Simulation summary

Within r²SCAN+U, CoO6WZn2 (R3, #146) is found to have an electrons per atom (filled shells, Zn 3d) of 9.9, a band centre from the valence band top (filled shells, Zn 3d) of -4.98 eV, an electrons per atom (filled shells, Co 3d) of 7.2, a band centre from the valence band top (filled shells, Co 3d) of -2.46 eV, an electrons per atom (filled shells, W 5d) of 3.0 and a band centre from the valence band top (filled shells, W 5d) of -5.08 eV.
GaRh5Sc6 (Immm, #71) was studied in r²SCAN, where its electrons per atom (filled shells, Ga 4p) equals 2.6 and its band centre from the Fermi level (filled shells, Ga 4p) equals -2.62 eV.
Within r²SCAN, CuGa3Ni5 (P63/mcm, #193) is found to have an electrons per atom (filled shells, Ga 4p) of 2.6 and a band centre from the Fermi level (filled shells, Ga 4p) of -4.12 eV.
Within r²SCAN, Y2Au5Zn5 (Pmmm) is found to have an electrons per atom (filled shells, Y 4d) of 2.3, a band centre from the Fermi level (filled shells, Y 4d) of -2.61 eV, an electrons per atom (filled shells, Au 5d) of 9.7, a band centre from the Fermi level (filled shells, Au 5d) of -5.15 eV, an electrons per atom (filled shells, Zn 3d) of 10 and a band centre from the Fermi level (filled shells, Zn 3d) of -7.67 eV.
Within r²SCAN+rVV10, BrRb3Te (Pnma, #62) is found to have an electrons per atom (filled shells, Br 4p) of 5.8 and a band centre from the valence band top (filled shells, Br 4p) of -2.94 eV.
CeAl2CmO6 (Imm2, #44) was studied in r²SCAN+U, where its electrons per atom (filled shells, Ce 5d) equals 1.2, its band centre from the valence band top (filled shells, Ce 5d) equals -5.08 eV, its electrons per atom (filled shells, Ce 4f) equals 1.2, its band centre from the valence band top (filled shells, Ce 4f) equals -0.36 eV, its electrons per atom (filled shells, Al 3p) equals 0.6 and its band centre from the valence band top (filled shells, Al 3p) equals -6.36 eV.
As4CuSn3 (Pmn21, #31) was studied in r²SCAN+rVV10, where its electrons per atom (filled shells, Cu 3d) equals 9.7, its band centre from the Fermi level (filled shells, Cu 3d) equals -3.33 eV, its electrons per atom (filled shells, Sn 5s) equals 1.4, its band centre from the Fermi level (filled shells, Sn 5s) equals -8.37 eV, its electrons per atom (filled shells, Sn 5p) equals 2.2 and its electrons per atom (filled shells, As 4s) equals 1.7.
InCm2SbO7 (Imma, #74) was studied in r²SCAN, where its electrons per atom (filled shells, O 2p) equals 4.9 and its band centre from the valence band top (filled shells, O 2p) equals -3.09 eV.
Ag2F8Sr (I-4, #82) was studied in r²SCAN, where its electrons per atom (filled shells, Ag 4d) equals 8.9, its band centre from the valence band top (filled shells, Ag 4d) equals -2.78 eV, its electrons per atom (filled shells, F 2p) equals 5.6 and its band centre from the valence band top (filled shells, F 2p) equals -1.84 eV.
Within r²SCAN, Ga3Ta2Zr3 (P63/mcm, #193) is found to have an electrons per atom (filled shells, Zr 4d) of 3.0, a band centre from the Fermi level (filled shells, Zr 4d) of -1.41 eV, an electrons per atom (filled shells, Ta 5d) of 4.0, a band centre from the Fermi level (filled shells, Ta 5d) of -1.76 eV, an electrons per atom (filled shells, Ga 4s) of 1.1 and a band centre from the Fermi level (filled shells, Ga 4s) of -6.56 eV.
Within r²SCAN, Ir5Mo2Pd (Amm2, #38) is found to have an electrons per atom (filled shells, Mo 4d) of 5.1, a band centre from the Fermi level (filled shells, Mo 4d) of -3.67 eV, an electrons per atom (filled shells, Ir 5d) of 7.8, a band centre from the Fermi level (filled shells, Ir 5d) of -3.94 eV, an electrons per atom (filled shells, Pd 4d) of 9.1 and a band centre from the Fermi level (filled shells, Pd 4d) of -4.31 eV.
GaGe4Ni2Y4 (C2/m, #12) was studied in r²SCAN, where its electrons per atom (filled shells, Ga 4p) equals 2.1, its band centre from the Fermi level (filled shells, Ga 4p) equals -2.66 eV, its electrons per atom (filled shells, Ge 4s) equals 1.3, its band centre from the Fermi level (filled shells, Ge 4s) equals -8.96 eV, its electrons per atom (filled shells, Ge 4p) equals 3.1 and its band centre from the Fermi level (filled shells, Ge 4p) equals -2.93 eV.
C3Cr4Ta2Zn3 (C2/c, #15) was studied in r²SCAN, where its electrons per atom (filled shells, Ta 5d) equals 4.0, its band centre from the Fermi level (filled shells, Ta 5d) equals -3.31 eV, its electrons per atom (filled shells, Cr 3d) equals 5.2, its band centre from the Fermi level (filled shells, Cr 3d) equals -2.60 eV, its electrons per atom (filled shells, Zn 3d) equals 9.9 and its band centre from the Fermi level (filled shells, Zn 3d) equals -7.35 eV.
Cl8Cs3LiMg2 (P-3m1, #164) was studied in r²SCAN+rVV10, where its electrons per atom (filled shells, Cs 5p) equals 6.0, its band centre from the valence band top (filled shells, Cs 5p) equals -5.68 eV, its electrons per atom (filled shells, Cl 3p) equals 5.8 and its band centre from the valence band top (filled shells, Cl 3p) equals -0.88 eV.
Within r²SCAN, Au4Sc3Zn2 (Amm2, #38) is found to have an electrons per atom (filled shells, Sc 3d) of 1.9, a band centre from the Fermi level (filled shells, Sc 3d) of -2.25 eV, an electrons per atom (filled shells, Au 5d) of 9.6, a band centre from the Fermi level (filled shells, Au 5d) of -5.16 eV, an electrons per atom (filled shells, Zn 3d) of 10 and a band centre from the Fermi level (filled shells, Zn 3d) of -7.37 eV.
CuF6MgZn (P42nm, #102) was studied in r²SCAN+U, where its electrons per atom (filled shells, Cu 3d) equals 9.1, its band centre from the valence band top (filled shells, Cu 3d) equals -2.97 eV, its electrons per atom (filled shells, Zn 3d) equals 10, its band centre from the valence band top (filled shells, Zn 3d) equals -3.21 eV, its electrons per atom (filled shells, F 2p) equals 5.8 and its band centre from the valence band top (filled shells, F 2p) equals -3.13 eV.
Within r²SCAN+rVV10, Al2Br8Ra (P2/c, #13) is found to have an electrons per atom (filled shells, Al 3p) of 1.6, an electrons per atom (filled shells, Br 4p) of 5.5 and a band centre from the valence band top (filled shells, Br 4p) of -1.35 eV.
CeEu3O6 (R-3, #148) was studied in r²SCAN, where its electrons per atom (filled shells, Ce 5d) equals 1.4, its band centre from the Fermi level (filled shells, Ce 5d) equals -4.06 eV, its electrons per atom (filled shells, Ce 4f) equals 0.9, its band centre from the Fermi level (filled shells, Ce 4f) equals -2.70 eV, its electrons per atom (filled shells, Eu 5d) equals 1.1 and its band centre from the Fermi level (filled shells, Eu 5d) equals -3.61 eV.
Within r²SCAN+rVV10, Sb4Te3 (R-3m, #166) is found to have an electrons per atom (filled shells, Te 5p) of 4.2 and a band centre from the Fermi level (filled shells, Te 5p) of -3.33 eV.
FeGeMnTa (F-43m, #216) was studied in r²SCAN, where its electrons per atom (filled shells, Ge 4s) equals 1.3, its band centre from the valence band top (filled shells, Ge 4s) equals -10.47 eV, its electrons per atom (filled shells, Ge 4p) equals 3.0 and its band centre from the valence band top (filled shells, Ge 4p) equals -4.84 eV.
Within r²SCAN+rVV10, C4H8Cl4O2Re (C2/c) is found to have an electrons per atom (filled shells, Re 5d) of 4.4, a band centre from the valence band top (filled shells, Re 5d) of -4.82 eV, an electrons per atom (filled shells, H 1s) of 0.7, a band centre from the valence band top (filled shells, H 1s) of -4.75 eV, an electrons per atom (filled shells, C 2p) of 2.9 and a band centre from the valence band top (filled shells, C 2p) of -4.34 eV.
BaPb5S6 (C2/m, #12) was studied in r²SCAN+rVV10, where its electrons per atom (filled shells, Ba 5p) equals 6.0, its band centre from the valence band top (filled shells, Ba 5p) equals -12.41 eV, its electrons per atom (filled shells, Pb 6s) equals 1.9, its band centre from the valence band top (filled shells, Pb 6s) equals -7.05 eV, its electrons per atom (filled shells, Pb 6p) equals 1.5 and its electrons per atom (filled shells, S 3p) equals 4.8.
Within r²SCAN, Ca3Ga9Rh2 (Immm, #71) is found to have an electrons per atom (filled shells, Rh 4d) of 8.5, a band centre from the Fermi level (filled shells, Rh 4d) of -2.35 eV, an electrons per atom (filled shells, Ga 4s) of 1.1, a band centre from the Fermi level (filled shells, Ga 4s) of -6.73 eV, an electrons per atom (filled shells, Ga 4p) of 2.4 and a band centre from the Fermi level (filled shells, Ga 4p) of -3.18 eV.
RbPtUSe3 (Cmcm) was studied in r²SCAN+rVV10, where its electrons per atom (filled shells, Rb 4p) equals 6.0, its band centre from the Fermi level (filled shells, Rb 4p) equals -11.39 eV, its electrons per atom (filled shells, Pt 5d) equals 8.8, its band centre from the Fermi level (filled shells, Pt 5d) equals -3.06 eV, its electrons per atom (filled shells, U 6d) equals 2.7 and its electrons per atom (filled shells, U 5f) equals 2.9.